{"formula": "GeO2", "sg": "I4/mmm", "xc": "DFT-LDA", "cell volume V [Å³]": 301.1, "number of atoms in the cell": 24, "volume per atom [Å³]": 12.55}
{"formula": "HgK4PAs", "sg": "Cm", "xc": "DFT (PBEsol)", "cell volume [Å³]": 505.3, "number of atoms in the cell": 14}
{"formula": "ScBi2FeO6", "sg": "R3", "xc": "PET-OMat-S (machine-learned potential)", "unit cell volume (hexagonal axes) [Å³]": 403.9, "number of atoms in the cell": 30, "volume per atom [Å³]": 13.46}
{"formula": "In2GaZnAu4La2", "sg": "C222", "xc": "SOGGA", "cell volume V (Z = 2) [Å³]": 433.2, "volume per atom [Å³]": 21.66}
{"formula": "Ti2SrBaO6", "sg": "Fm-3m", "xc": "DFT-LDA", "unit cell volume (40 atoms) [Å³]": 477.9}
{"formula": "Zn2Li5Cs2Cl11", "sg": "R3", "xc": "r2SCAN meta-GGA", "volume of the unit cell (hexagonal axes) [Å³]": 1648, "number of formula units Z": 3, "volume per atom [Å³]": 27.46}
{"formula": "Ru", "sg": "R-3m", "xc": "DFT (PBEsol)", "cell volume V (hexagonal axes, 9 atoms) [Å³]": 120.2, "volume per atom [Å³]": 13.36}
{"formula": "α-Al4SiC4", "xc": "r2SCAN meta-GGA", "cell volume [Å³]": 201.6, "number of formula units Z": 2}
{"formula": "ZrPH", "sg": "P-6m2", "xc": "r2SCAN+rVV10", "unit cell volume (3 atoms) [Å³]": 38.61}
{"formula": "Mo3W4", "sg": "I4/mmm", "xc": "PET-OMAD-S (machine-learned potential)", "volume of the unit cell [Å³]": 217.5, "number of formula units Z": 2}
{"formula": "Mg2NF", "sg": "I4_1/amd", "xc": "HSE06 hybrid DFT", "unit cell volume [Å³]": 175.2, "number of formula units Z": 4}
{"formula": "HfFeO3", "sg": "Cc", "xc": "r2SCAN+U", "unit cell volume (Z = 4) [Å³]": 235.0}
{"formula": "Ti2NbSn", "sg": "Cmcm", "xc": "r2SCAN meta-GGA", "volume of the unit cell [Å³]": 288.0, "number of atoms in the cell": 16, "volume per atom [Å³]": 18.00}
{"formula": "Ga2AlN3", "sg": "P3m1", "xc": "vdW-DF3-opt1", "volume of the conventional unit cell [Å³]": 66.89, "number of atoms in the cell": 6}
{"formula": "AlGaP2", "sg": "P3m1", "xc": "DFT (PBE)", "cell volume V [Å³]": 83.45, "number of atoms in the cell": 4, "volume per atom [Å³]": 20.86}
{"formula": "Zn2La3Ca", "sg": "Pmc2_1", "xc": "r2SCAN meta-GGA", "conventional cell volume (12 atoms) [Å³]": 357.2}